Task: estimate the DFT (PBEsol) result for LaAuS2 (R-3m, No. 166).
Answer: elastic constant C44 -1.18 GPa

Task: estimate the DFT (PBEsol) result for MnNi4 (I4/m, No. 87).
Answer: elastic constant C44 142.3 GPa, Poisson's ratio (Hill average) 0.292, longitudinal speed of sound in a polycrystal 6.098 km/s, transverse speed of sound in a polycrystal 3.303 km/s and elastic Debye temperature 497.0 K

Task: estimate the SevenNet-l3i5 (machine-learned potential) result for Lu3NiGa2Al3 (P-62m).
Answer: elastic constant C44 45.33 GPa, Poisson's ratio (Hill average) 0.325, longitudinal speed of sound in a polycrystal 4.135 km/s, transverse speed of sound in a polycrystal 2.107 km/s and elastic Debye temperature 264.5 K

Task: estimate the DFT (PBEsol) result for MgYAu2 (Fm-3m, No. 225).
Answer: elastic constant C44 20.88 GPa, Poisson's ratio (Hill average) 0.397, longitudinal speed of sound in a polycrystal 3.420 km/s, transverse speed of sound in a polycrystal 1.414 km/s and elastic Debye temperature 175.6 K

Task: estimate the PET-OMat-S (machine-learned potential) result for ZrNbNi12Sb2 (I4/mmm, No. 139).
Answer: elastic constant C44 76.45 GPa, Poisson's ratio (Hill average) 0.331, longitudinal speed of sound in a polycrystal 5.181 km/s, transverse speed of sound in a polycrystal 2.603 km/s and elastic Debye temperature 371.1 K

Q: What does PET-MAD-S 1.6 (machine-learned potential) give for RbCuF6 (R-3, No. 148)?
A: The elastic constant C44 is 1.96 GPa, the Poisson's ratio (Hill average) is 0.377, the longitudinal speed of sound in a polycrystal is 2.499 km/s, the transverse speed of sound in a polycrystal is 1.110 km/s and the elastic Debye temperature is 151.3 K.

Task: estimate the SevenNet-0 (machine-learned potential) result for HfTiAl2 (P4/mmm).
Answer: elastic constant C44 59.58 GPa, Poisson's ratio (Hill average) 0.373, longitudinal speed of sound in a polycrystal 4.857 km/s, transverse speed of sound in a polycrystal 2.187 km/s and elastic Debye temperature 282.4 K

Task: estimate the PET-OMAD-S (machine-learned potential) result for SrPtP (P63/mmc).
Answer: elastic constant C44 35.49 GPa, Poisson's ratio (Hill average) 0.288, longitudinal speed of sound in a polycrystal 4.223 km/s, transverse speed of sound in a polycrystal 2.305 km/s and elastic Debye temperature 275.5 K

Q: What does DFT (PBEsol) give for TiAg2Al (Fm-3m)?
A: The elastic constant C44 is 82.09 GPa and the Poisson's ratio (Hill average) is 0.385.

Q: What does DFT (PBEsol) give for TiZnCd2 (P4/mmm) (remark: doubtful: differences from other cells or methods may come from unequal k-meshes, smearings or other settings)?
A: The elastic constant C44 is 60.27 GPa.

Task: estimate the PET-OMAD-S (machine-learned potential) result for In5GaSb6 (P3m1, No. 156).
Answer: elastic constant C44 16.79 GPa, Poisson's ratio (Hill average) 0.300, Vickers hardness (empirical estimate) 2.912 GPa, longitudinal speed of sound in a polycrystal 3.455 km/s, transverse speed of sound in a polycrystal 1.846 km/s and elastic Debye temperature 190.2 K

Task: estimate the MACE-MPA-0 (machine-learned potential) result for Mg2Pb3S5 (R-3m, No. 166).
Answer: elastic constant C44 38.21 GPa, Poisson's ratio (Hill average) 0.294, longitudinal speed of sound in a polycrystal 3.943 km/s, transverse speed of sound in a polycrystal 2.131 km/s and elastic Debye temperature 248.1 K

Task: estimate the MACE-MPA-0 (machine-learned potential) result for FeNi6Ge (P4/mmm, No. 123).
Answer: elastic constant C44 116.7 GPa, Poisson's ratio (Hill average) 0.307, longitudinal speed of sound in a polycrystal 5.951 km/s, transverse speed of sound in a polycrystal 3.143 km/s and elastic Debye temperature 466.2 K

Q: What does PET-MAD-S 1.6 (machine-learned potential) give for SrCaAu2P2 (P-3m1, No. 164)?
A: The elastic constant C44 is 31.86 GPa, the Poisson's ratio (Hill average) is 0.255, the longitudinal speed of sound in a polycrystal is 4.042 km/s, the transverse speed of sound in a polycrystal is 2.317 km/s and the elastic Debye temperature is 273.4 K.

Q: What does DFT (r2SCAN) give for ScAuTe2 (R-3m, No. 166) (using the ScInTe2 cell parameters)?
A: The elastic constant C44 is -182.3 GPa.

Task: estimate the DFT (PBEsol) result for Ti5AgAl4 (P4/mmm, No. 123).
Answer: elastic constant C44 107.5 GPa, Poisson's ratio (Hill average) 0.267, longitudinal speed of sound in a polycrystal 6.670 km/s, transverse speed of sound in a polycrystal 3.762 km/s and elastic Debye temperature 496.0 K

Q: What does PET-MAD-S 1.6 (machine-learned potential) give for Ca3Sn2O7 (I4/mmm, No. 139)?
A: The elastic constant C44 is 72.74 GPa, the Poisson's ratio (Hill average) is 0.262, the longitudinal speed of sound in a polycrystal is 7.240 km/s, the transverse speed of sound in a polycrystal is 4.114 km/s and the elastic Debye temperature is 573.4 K.

Q: What does MACE-MPA-0 (machine-learned potential) give for ordered NbW0.5Mo0.5 (P4/mmm, No. 123)?
A: The elastic constant C44 is 45.66 GPa, the Poisson's ratio (Hill average) is 0.369, the longitudinal speed of sound in a polycrystal is 5.663 km/s, the transverse speed of sound in a polycrystal is 2.581 km/s and the elastic Debye temperature is 337.1 K.

Q: What does PET-OMat-S (machine-learned potential) give for PtZn2Si (P63/mmc, No. 194)?
A: The elastic constant C44 is 25.98 GPa, the Poisson's ratio (Hill average) is 0.370, the longitudinal speed of sound in a polycrystal is 4.315 km/s, the transverse speed of sound in a polycrystal is 1.958 km/s and the elastic Debye temperature is 263.6 K.

Q: What does PET-MAD-S 1.6 (machine-learned potential) give for ordered Mg0.2Zn0.8O (I-4m2, No. 119)?
A: The elastic constant C44 is 69.61 GPa, the Poisson's ratio (Hill average) is 0.366, the longitudinal speed of sound in a polycrystal is 6.186 km/s, the transverse speed of sound in a polycrystal is 2.844 km/s and the elastic Debye temperature is 419.0 K.

Task: estimate the DFT (PBEsol) result for RbIrF6 (R-3m, No. 166).
Answer: elastic constant C44 4.14 GPa, largest spin moment on one atom 0.992 μB, Poisson's ratio (Hill average) 0.311, longitudinal speed of sound in a polycrystal 2.184 km/s, transverse speed of sound in a polycrystal 1.144 km/s and elastic Debye temperature 149.0 K

Task: estimate the PET-OMAD-S (machine-learned potential) result for ordered TaMo0.75W0.25 (P4/mmm, No. 123).
Answer: elastic constant C44 46.09 GPa, Poisson's ratio (Hill average) 0.384, longitudinal speed of sound in a polycrystal 4.392 km/s, transverse speed of sound in a polycrystal 1.903 km/s and elastic Debye temperature 252.1 K

Task: estimate the SevenNet-0 (machine-learned potential) result for MgTi3Fe4 (R-3m, No. 166).
Answer: elastic constant C44 46.76 GPa, Poisson's ratio (Hill average) 0.395, longitudinal speed of sound in a polycrystal 5.625 km/s, transverse speed of sound in a polycrystal 2.348 km/s and elastic Debye temperature 334.7 K

Task: estimate the PET-OMat-S (machine-learned potential) result for FeRh4Si2 (R-3m).
Answer: elastic constant C44 91.23 GPa, Poisson's ratio (Hill average) 0.322, longitudinal speed of sound in a polycrystal 5.818 km/s, transverse speed of sound in a polycrystal 2.983 km/s and elastic Debye temperature 413.6 K

Q: What does PET-OMAD-S (machine-learned potential) give for Sn2GePb (P-6m2)?
A: The elastic constant C44 is 14.19 GPa, the Poisson's ratio (Hill average) is 0.325, the longitudinal speed of sound in a polycrystal is 3.070 km/s, the transverse speed of sound in a polycrystal is 1.563 km/s and the elastic Debye temperature is 162.4 K.

Task: estimate the PET-OMat-S (machine-learned potential) result for TiIn3C3 (P63/mmc, No. 194).
Answer: elastic constant C44 21.36 GPa, Poisson's ratio (Hill average) 0.361, longitudinal speed of sound in a polycrystal 4.550 km/s, transverse speed of sound in a polycrystal 2.120 km/s and elastic Debye temperature 284.8 K

Q: What does SevenNet-l3i5 (machine-learned potential) give for SrCaPtAl (R3m, No. 160)?
A: The elastic constant C44 is 5.00 GPa, the Poisson's ratio (Hill average) is 0.336, the longitudinal speed of sound in a polycrystal is 2.597 km/s, the transverse speed of sound in a polycrystal is 1.292 km/s and the elastic Debye temperature is 135.6 K.

Task: estimate the DFT (PBEsol) result for MnZn3Se4 (P-42m, No. 111).
Answer: elastic constant C44 31.78 GPa, highest zone-centre vibration of the computed cell 246.6 cm⁻¹, largest spin moment on one atom 4.165 μB, Poisson's ratio (Hill average) 0.333, longitudinal speed of sound in a polycrystal 4.249 km/s and transverse speed of sound in a polycrystal 2.128 km/s

Task: estimate the PET-OMat-S (machine-learned potential) result for La2PtSe (R-3m, No. 166).
Answer: elastic constant C44 19.19 GPa, Poisson's ratio (Hill average) 0.347, longitudinal speed of sound in a polycrystal 3.314 km/s, transverse speed of sound in a polycrystal 1.604 km/s and elastic Debye temperature 175.1 K

Q: What does DFT (PBEsol) give for ordered Sn0.2Si0.3Ge0.5 (R3m, No. 160)?
A: The elastic constant C44 is 37.68 GPa, the Poisson's ratio (Hill average) is 0.246, the Vickers hardness (empirical estimate) is 5.992 GPa, the longitudinal speed of sound in a polycrystal is 4.992 km/s, the transverse speed of sound in a polycrystal is 2.896 km/s and the elastic Debye temperature is 331.6 K.

Task: estimate the MACE-MPA-0 (machine-learned potential) result for Sn2GePb7 (R3m, No. 160).
Answer: elastic constant C44 5.90 GPa, Poisson's ratio (Hill average) 0.392, longitudinal speed of sound in a polycrystal 2.241 km/s, transverse speed of sound in a polycrystal 0.943 km/s and elastic Debye temperature 93.62 K

Q: What does DFT (LDA) give for NiWF6 (R-3, No. 148)?
A: The elastic constant C44 is 46.50 GPa, the largest spin moment on one atom is 1.238 μB, the Poisson's ratio (Hill average) is 0.338, the longitudinal speed of sound in a polycrystal is 4.308 km/s, the transverse speed of sound in a polycrystal is 2.133 km/s and the elastic Debye temperature is 319.4 K.